Simulation summary

Formula	Symmetry	System	Theory	Remark	Result
K2LiInAs2	Cmce, No. 64	In monovacancy (V_In), under the most favorable growth conditions for the defect	r2SCAN+rVV10 with HSE06 band edges	-	formation energy with Fermi level at valence band top (charge +3) 1.34 eV; formation energy with Fermi level at valence band top (charge +2) 1.30 eV; formation energy with Fermi level at valence band top (charge +1) 1.49 eV; formation energy with Fermi level at valence band top (charge 0) 2.53 eV; formation energy with Fermi level at valence band top (charge -2) 3.74 eV; formation energy with Fermi level at valence band top (charge -3) 4.54 eV
Sr3GaN3	P6_3/m, No. 176	Ga self-interstitial (Ga_i), under the most favorable growth conditions for the defect	r2SCAN with HSE06 band edges	further charges may be stable	formation energy with Fermi level at valence band top (charge +3) 0.73 eV; formation energy with Fermi level at valence band top (charge +2) 0.93 eV; formation energy with Fermi level at valence band top (charge +1) 1.34 eV; formation energy with Fermi level at valence band top (charge 0) 2.74 eV
SrSn2Cl6·5H2O	C2/c, No. 15	Sn-on-Sr antisite defect (Sn_Sr), atomic chemical potentials pinned by the products of host decomposition	r2SCAN+rVV10 with HSE06 band edges	further charges may be stable	formation energy with Fermi level at valence band top (charge 0) 0.52 eV
pabstite (BaSnSi3O9)	-	Sn-on-Ba antisite defect (Sn_Ba), under the most favorable growth conditions for the defect	r2SCAN with HSE06 band edges	further charges may be stable	formation energy with Fermi level at valence band top (charge -1) 6.09 eV; formation energy with Fermi level at valence band top (charge -2) 12.61 eV